{"formula": "Cu3SrO4", "sg": "Cmmm", "xc": "hybrid DFT (HSE06)", "largest absolute integrated magnetization in any Cu atomic sphere [μB]": 0.69}
{"formula": "Bi2MgO5", "sg": "Pbca", "xc": "DFT (r2SCAN)", "V/N [Å³/atom]": 14}
{"formula": "ordered SrSe0.25S0.75", "sg": "C2/m", "case": "V_Se, in the growth regime where the defect forms most readily", "xc": "r2SCAN+rVV10 with HSE06 band edges", "remark": "further charges may be stable", "defect formation energy with E_F halfway between the VBM and CBM [eV]": -0.67}
{"formula": "AgCuPtMg3Y3", "sg": "P-6", "xc": "DFT (r2SCAN)", "number of electrons in occupied 4d states per Ag atom": 9.8, "occupied Ag 4d band centre relative to E_F [eV]": -5.34}
{"formula": "CuIrCo2Hf4", "sg": "R-3m", "xc": "r2SCAN + SOC", "magnetic polarization J (spin only) [T]": 0.18}
{"formula": "Sr3ScRhO6", "sg": "R-3c", "case": "holes", "xc": "r2SCAN + SOC", "largest ratio of power factor to scattering time at 300 K [×10¹⁰ W/(m K² s)]": 8.7, "largest ratio of power factor to scattering time at 600 K [×10¹⁰ W/(m K² s)]": 10, "largest ratio of power factor to scattering time at 900 K [×10¹⁰ W/(m K² s)]": 11}
{"formula": "Ba3MnUS6", "sg": "R-3c", "xc": "r2SCAN+rVV10", "magnetic moment [μB per atom]": 0.0}
{"formula": "Cu3GeSe2S2", "sg": "Fmm2", "xc": "DFT (r2SCAN)", "principal EFG component V_zz at the S site [×10²¹ V/m²]": 12.2, "S-site field-gradient asymmetry parameter": 0.04, "absolute value of eQV_zz/h at the sulfur nucleus [MHz]": 20.4, "maximum sulfur nuclear quadrupole resonance (NQR) frequency [MHz]": 10.2}
{"formula": "PdFeTi6", "sg": "C2/m", "xc": "DFT (r2SCAN)", "g(E_F) [per eV per atom]": 0.81}
{"formula": "gamma-eucryptite (AlLiSiO4)", "xc": "DFT (r2SCAN)", "band center of the strongest IR absorption [cm-1]": 942, "integrated intensity of the strongest infrared absorption band [km/mol]": 450, "sum of IR intensities [km/mol]": 4533, "highest polar longitudinal optical phonon frequency [cm-1]": 1146}
{"formula": "AlIr2Pt3", "sg": "Cmmm", "xc": "DFT-PBEsol", "remark": "without LO-TO splitting", "highest Γ-point phonon frequency [cm-1]": 310}
{"formula": "barium diselenide", "sg": "C2/c", "xc": "HSE06 + SOC", "undoped Seebeck coefficient along the best-conducting direction at 900 K [μV K⁻¹]": -813, "Seebeck coeff. (intrinsic, 2nd most conductive direction, 900 K) [μV K⁻¹]": -653}
{"formula": "indium sesquiselenide", "sg": "Cc", "case": "Se_In, Wyckoff position 4a (0.03, 0.26, 0.5)", "xc": "r2SCAN+rVV10 with HSE06 band edges", "remark": "further charges may be stable", "(3+/+) level relative to the valence band maximum [eV]": 0.08, "(3+/+) level's depth below the conduction band minimum [eV]": 1.40, "(0/-) level relative to the valence band maximum [eV]": 0.67, "(0/-) level's depth below the conduction band minimum [eV]": 0.81}
{"formula": "In3Sr2N2", "sg": "C2/m", "xc": "DFT (r2SCAN)", "calculated band gap [eV]": 0.0}
{"formula": "CdAg2GeTeSe3", "sg": "Cm", "xc": "r2SCAN+rVV10", "C44 [GPa]": 18.5, "C55 [GPa]": 15.8, "C66 [GPa]": 7.5, "C15 [GPa]": 3.2, "C25 [GPa]": 4.1, "C35 [GPa]": 4.7}
{"formula": "Pd6TiMg", "sg": "P4/mmm", "xc": "DFT (r2SCAN)", "volume-normalized absorption cross section of a small nanosphere in water (400–700 nm) [μm²/μm³]": 11, "volume-normalized absorption cross section of a small nanosphere in water (700–1350 nm) [μm²/μm³]": 3.3}